Experimental results

Task: give the experimental result for Cu (from fit to heat capacity data).
Answer: Sommerfeld coefficient 0.67 mJ/(mol K²)

Q: What Sommerfeld coefficient has been measured for Nb3Al (solid-state reacted high-purity powder, annealed at 700 C)?
A: 30 mJ/(mol K²).